Computed values

r2SCAN meta-GGA predicts that LaNi4Al (space group P-6m2) has a distance to the convex hull of 53 meV per atom, a cohesive energy per atom of 4.72 eV/atom, a density of states at the Fermi energy of 0.59 per eV per atom, a γ_bare of 8.40 mJ/(mol K²) and a crystal density of 7.53 g cm⁻³.

r2SCAN meta-GGA predicts that TiCuSn (space group I4/mmm) has a distance to the convex hull of 71 meV per atom, a cohesive energy per atom of 4.12 eV/atom, a density of states at the Fermi energy of 0.40 per eV per atom, a γ_bare of 2.82 mJ/(mol K²), a crystal density of 7.39 g cm⁻³ and a DFT+SOC formation energy of -0.175 eV/atom.

r2SCAN meta-GGA gives ZnNbTa (space group Cmme, orthorhombic) a distance to the convex hull of 107 meV per atom, a cohesive energy per atom of 5.31 eV/atom, a density of states at the Fermi energy of 0.77 per eV per atom, a γ_bare of 5.43 mJ/(mol K²), a crystal density of 11.15 g cm⁻³ and a DFT+SOC formation energy of -0.024 eV/atom.

r2SCAN meta-GGA predicts that FeNi2Al3 (space group P4/mmm) has a distance to the convex hull of 36 meV per atom, a cohesive energy per atom of 4.64 eV/atom, a density of states at the Fermi energy of 0.38 per eV per atom, a γ_bare of 5.40 mJ/(mol K²) and a crystal density of 5.96 g cm⁻³.

r2SCAN+rVV10 predicts that Ca4InSnP2 (space group Amm2) has a distance to the convex hull of 142 meV per atom, a cohesive energy per atom of 3.68 eV/atom, a density of states at the Fermi energy of 0.26 per eV per atom, a γ_bare of 4.96 mJ/(mol K²), a crystal density of 3.35 g cm⁻³ and a DFT+SOC formation energy of -0.927 eV/atom.

r2SCAN meta-GGA predicts that Sr2Ag4AuGa3 (space group P-4m2) has a distance to the convex hull of 90 meV per atom, a cohesive energy per atom of 3.01 eV/atom, a density of states at the Fermi energy of 0.43 per eV per atom, a γ_bare of 10.2 mJ/(mol K²), a crystal density of 7.58 g cm⁻³ and a DFT+SOC formation energy of -0.313 eV/atom.

r2SCAN+rVV10 predicts that SbSe2 (space group P-3m1) has a distance to the convex hull of 57 meV per atom, a cohesive energy per atom of 2.92 eV/atom, a density of states at the Fermi energy of 0.52 per eV per atom, a γ_bare of 3.69 mJ/(mol K²), a crystal density of 5.83 g cm⁻³ and a DFT+SOC formation energy of -0.177 eV/atom.

r2SCAN meta-GGA predicts that Cu2Pt5Pd2 (space group C2/m, monoclinic) has a distance to the convex hull of 38 meV per atom, a cohesive energy per atom of 5.01 eV/atom, a density of states at the Fermi energy of 1.23 per eV per atom, a γ_bare of 26.10 mJ/(mol K²), a crystal density of 16.82 g cm⁻³ and a DFT+SOC formation energy of -0.081 eV/atom.